{"formula": "Bi4Se3S3", "sg": "Pmc21", "case": "holes", "xc": "r2SCAN + SOC", "remark": "The undoped crystal's own electrons and holes change the coefficient by 10 μV/K or more up to 10¹⁹ per cm³ at 900 K, and the second set's often at heavier doping and lower temperature too. Those values hang on the gap, and on giving electrons and holes the same relaxation time. r2SCAN usually makes a gap too narrow. HSE06 gives these bands a gap of 1.11 eV", "thermopower S with 1e+18 carriers/cm³ at 600 K [μV K⁻¹]": 624, "thermopower S with 1e+19 carriers/cm³ at 600 K [μV K⁻¹]": 429, "thermopower S with 1e+20 carriers/cm³ at 600 K [μV K⁻¹]": 240, "thermopower S with 1e+21 carriers/cm³ at 600 K [μV K⁻¹]": 102}
{"formula": "Ni4CoPd2", "sg": "#44", "case": "with the lattice vectors of Fe2CoNi4", "xc": "r²SCAN", "net magnetic moment μ [μ_B/atom]": 0.79}
{"formula": "cubic PbCsCl3", "sg": "#221", "case": "hole carriers", "xc": "HSE06 + SOC", "thermopower S with 1e+18 carriers/cm³ at 900 K [μV K⁻¹]": 419, "thermopower S with 1e+19 carriers/cm³ at 900 K [μV K⁻¹]": 230, "thermopower S with 1e+20 carriers/cm³ at 900 K [μV K⁻¹]": 90}
{"formula": "FrOs2O6", "sg": "Fd-3m", "xc": "r²SCAN", "5d orbital population per Os atom (occupied states)": 5.2, "centre of gravity of the occupied Os 5d states with respect to the Fermi energy [eV]": -4.95, "2p orbital population per O atom (occupied states)": 4.8, "centre of gravity of the occupied O 2p states with respect to the Fermi energy [eV]": -4.49}
{"formula": "amorphous Fe66B12P22", "xc": "r²SCAN", "remark": "a learned potential made the glass", "harmonic lattice specific heat CV at 100 K [kJ/(kg K)]": 0.245, "harmonic lattice specific heat CV at 150 K [kJ/(kg K)]": 0.348, "harmonic lattice specific heat CV at 200 K [kJ/(kg K)]": 0.411, "harmonic lattice specific heat CV at 250 K [kJ/(kg K)]": 0.451, "harmonic lattice specific heat CV at room temperature [kJ/(kg K)]": 0.477, "harmonic lattice specific heat CV at 400 K [kJ/(kg K)]": 0.507}
{"formula": "FrLuO2", "sg": "P63/mmc", "xc": "r²SCAN", "V/N [Å³/atom]": 18.4}
{"formula": "Li3Ta7O19", "sg": "P63/m", "xc": "HSE", "theoretical electronic band gap [eV]": 4.43}
{"formula": "CuLuSe2", "sg": "#62", "xc": "PET-OMat-S (machine-learned potential)", "formation energy per atom [eV per atom]": -1.18}
{"formula": "SrCO3", "sg": "#44", "case": "with the lattice vectors of BaCO3", "xc": "B3PW91", "theoretical electronic band gap [eV]": 5.98}
{"formula": "Sc2Pt2O7", "sg": "#227", "xc": "B3LYP", "net magnetic moment μ [μ_B/atom]": 0.00}
{"formula": "In3IrCa3Ge2", "sg": "#157", "case": "silicon incorporated on the germanium sublattice (Si_{Ge}), 1-in-6 replacement", "xc": "GGA-PBEsol", "electronic density of states near the Fermi level (within about 0.4 eV) [states/eV per atom]": 0.512}
{"formula": "I-42d ZnGeAs2(110) on P-1 Ca2V2O7(001)", "xc": "r2SCAN+rVV10", "interface separation energy [J m⁻²]": 0.47, "shortest nearest-neighbour distance across the interface [angstrom]": 1.84, "interfacial dipole shift [eV]": -0.39}